Calculated properties

With r2SCAN, we obtain for Cu9Mg2Sc (space group R-3m, No. 166) an electrons per atom (filled shells, Sc 3d) of 1.9, a band centre from the Fermi level (filled shells, Sc 3d) of -2.26 eV, an electrons per atom (filled shells, Cu 3d) of 9.8 and a band centre from the Fermi level (filled shells, Cu 3d) of -3.24 eV.
Calculations on a cadmium-on-zinc antisite in ZnCdS2 (space group Pna21, No. 33) (under the most favorable growth conditions for the defect) with r2SCAN with HSE06 band edges yield a formation energy with Fermi level in mid gap of 0.13 eV.